Computed values

With HSE06 hybrid DFT, we obtain for the (11-20) face of Al3As5BGa (space group R3m, No. 160) (3.9-Å-thick slab) an average nearest-neighbour interatomic distance of 2.267 Å, a film thickness (nucleus to nucleus) of 2.614 Å and a min. internuclear distance of 1.972 Å.
With r2SCAN meta-GGA, we obtain for InO4ScZn (space group R3m, No. 160) (at the lattice parameters of InGaZnO4) an average nearest-neighbour interatomic distance of 1.980 Å and an avg. NN distance at the Sc site (5 neighbors) of 1.980 Å.
Calculations on CuGa7 (space group Fm-3m, No. 225) (at the lattice parameters of AgGa7) with DFT (PBEsol) yield an average nearest-neighbour interatomic distance of 2.909 Å and an avg. NN distance at the Cu site (12 neighbors) of 2.909 Å.
Calculations on WSTe (space group F-43m) (on the lattice of SnSTe) with r2SCAN meta-GGA yield an average nearest-neighbour interatomic distance of 2.619 Å and an avg. NN distance at the W site (3 neighbors) of 2.376 Å.
Calculations on Al5Sr (space group F-43m, No. 216) (at the lattice parameters of SrMg5) with DFT (PBEsol) yield an average nearest-neighbour interatomic distance of 3.201 Å and a mean distance between the Al site and its first-shell neighbors of 3.277 Å.
Calculations on the (10-10) face of LaNiP2Sc (space group P63mc, No. 186) (6.9-Å-thick slab) with r2SCAN meta-GGA yield an average nearest-neighbour interatomic distance of 2.514 Å, a film thickness (nucleus to nucleus) of 5.308 Å and a min. internuclear distance of 2.226 Å.
With DFT (PBEsol), we obtain for a (001) film of Rh2Ni3 (about 13 Å thick ({110} on the underlying cubic axes), with Pt for the outermost Ni) an average nearest-neighbour interatomic distance of 2.544 Å, a thickness d from the bottommost to the topmost atom of 11.93 Å and a distance from a substituent to the closest unsubstituted atom of the slab of 2.620 Å.
Calculations on PdTe2 (space group Pnnm, No. 58) (at the lattice parameters of NiTe2) with r2SCAN meta-GGA yield an average nearest-neighbour interatomic distance of 2.636 Å and an avg. NN distance at the Pd site (6 neighbors) of 2.648 Å.
With rVV10, we obtain for Se3SnTe3Zr2 (space group P3m1, No. 156) (at the lattice parameters of Zr2TiSe3Te3) an average nearest-neighbour interatomic distance of 2.817 Å and an avg. NN distance at the Sn site (6 neighbors) of 2.948 Å.
Calculations on BaVSbO6 (space group P312) (on the lattice of BaTaSbO6) with r2SCAN meta-GGA yield an average nearest-neighbour interatomic distance of 2.022 Å and an avg. NN distance at the V site (6 neighbors) of 1.914 Å.
Calculations on Al2CoY (space group Cmcm, No. 63) (+1.5% axial strain along [100] at fixed cross-section) with r2SCAN meta-GGA yield an average nearest-neighbour interatomic distance of 2.535 Å, a distance from aluminum to the closest atom in its first coordination shell of 2.457 Å and a distance from Al to its farthest first-shell neighbor of 2.778 Å.
Calculations on In4AlPAs4 (space group I-4m2) (on the lattice of In4AlPSb4) with r2SCAN meta-GGA yield an average nearest-neighbour interatomic distance of 2.729 Å and an avg. NN distance at the As site (4 neighbors) of 2.755 Å.
With DFT (PBEsol), we obtain for CrMo2NNi (space group P4/mmm, No. 123) (at the lattice parameters of Mo2CrPtN) an average nearest-neighbour interatomic distance of 2.137 Å and an avg. NN distance at the Ni site (12 neighbors) of 2.814 Å.
Calculations on the (010) surface of CaAs2 (space group P21/m) (7.5 Å film) with r2SCAN meta-GGA yield an average nearest-neighbour interatomic distance of 2.573 Å, a film thickness (nucleus to nucleus) of 5.819 Å and a min. internuclear distance of 2.329 Å.